{"formula": "HoMo2SbO9", "sg": "C2/c", "xc": "r2SCAN", "remark": "4f levels left out", "E_above_hull [meV atom⁻¹]": 0.0, "theoretical density [g/cm3]": 5.16, "formation enthalpy with spin-orbit coupling [eV/atom]": -2.392}
{"formula": "Na3LiPb3O8", "sg": "R-3m", "xc": "r2SCAN", "E_above_hull [meV atom⁻¹]": 60, "cohesive energy (E_coh) [eV/atom]": 3.75, "theoretical density [g/cm3]": 6.80, "formation enthalpy with spin-orbit coupling [eV/atom]": -1.299}